compound, method, remark, result
TiN(100) deposited on K2HgO2(001), r2SCAN+rVV10 with HSE06 band edges, this method failed a lab check: a barrier's change between two metals on one substrate, electron barrier 0.270 eV; hole barrier 3.02 eV
WB(112) deposited on LaAsTe(101), r2SCAN+rVV10 with HSE06 band edges, this method failed a lab check: a barrier's change between two metals on one substrate, electron barrier 0.08 eV